Simulation summary

Formula	Space group	Functional	Remark	Result
YCdIO6	P-31c	r²SCAN	-	cell volume 242.5 Å³; number of atoms in the cell 18; volume per atom 13.47 Å³
Ca9Ag2Al7	Pmmm	r²SCAN	-	cell volume V 551.5 Å³; number of formula units Z 1; volume per atom 30.64 Å³
rhombohedral AsBiPbSn	R3m	AM05	-	unit cell volume (hexagonal axes) 413.1 Å³; number of atoms in the cell 12; volume per atom 34.42 Å³
cubic CaH₆RuSr	F4̄3m	DFT-LDA	-	conventional cell volume 382.0 Å³; number of formula units Z 4
monoclinic Bi₂Rh	C2/m	GGA-PBEsol	-	unit-cell volume 141.6 Å³; number of formula units Z 2
tetragonal CaGePRh₂	I4mm	SevenNet-0 (machine-learned potential)	-	unit cell volume 173.4 Å³; number of atoms in the cell 10
spinel zinc manganite	-	RPBE	-	conventional cell volume 323.4 Å³; number of atoms in the cell 28
delafossite CuAlO2	R-3m	MACE-MPA-0 (machine-learned potential)	-	cell volume V (hexagonal axes, 12 atoms) 123.8 Å³
monoclinic H₂KNaO₂	Pm	MACE-MPA-0 (machine-learned potential)	-	unit cell volume (6 atoms) 91.29 Å³
tetragonal CuP₂Zr	P4/nmm	r²SCAN	-	unit cell volume 120.6 Å³; number of formula units Z 2
Sc2O2S	P-3m1	r²SCAN	-	unit cell volume 67.60 Å³; number of formula units Z 1
triclinic S₆Se₃TeZn₁₀	P1	Stillinger-Weber (force field)	-	volume of the unit cell (20 atoms) 434.7 Å³
CrPd5As	P4/mmm	GGA-PBEsol	not the ground state	volume of the unit cell 105.7 Å³; number of formula units Z 1
Ta3Mo5	Fmmm	PET-MAD-S 1.6 (machine-learned potential)	-	volume of the unit cell (Z = 4) 527.2 Å³; volume per atom 16.48 Å³
La2Al17	R-3m	r²SCAN	-	unit cell volume (hexagonal axes) 1047 Å³; number of formula units Z 3
B2 RuAl	Pm-3m	RPBE	-	unit-cell volume (Z = 1) 27.47 Å³; volume per atom 13.73 Å³
rhombohedral As₇BGa₅In	R3m	r2SCAN+rVV10+SOC	-	cell volume (hexagonal axes) 924.9 Å³; number of atoms in the cell 42; volume per atom 22.02 Å³
rhombohedral ordered Al₀.₂Ga₀.₈As	R3m	PBE+D3	-	cell volume (hexagonal axes) 698.8 Å³; number of atoms in the cell 30
AcSb	Fm-3m	r²SCAN	-	volume of the unit cell (8 atoms) 315.2 Å³
rhombohedral BePb₂Te₅Zn₂	R3m	HISS	-	unit cell volume (hexagonal axes, Z = 3) 986.8 Å³
monoclinic Mn₃Rh₂Se₈	C2/m	r²SCAN	not the ground state	unit-cell volume (26 atoms) 567.0 Å³
tetragonal Ni₂RuU	P4/mmm	r²SCAN	-	unit-cell volume (Z = 1) 56.64 Å³
triclinic N₃₁Ti₂₉	P1̄	r²SCAN	-	unit cell volume 581.4 Å³; number of formula units Z 1
monoclinic Hf₂N₆NbTi₃	Cm	r²SCAN	-	volume of the conventional unit cell 251.5 Å³; number of formula units Z 2; volume per atom 10.48 Å³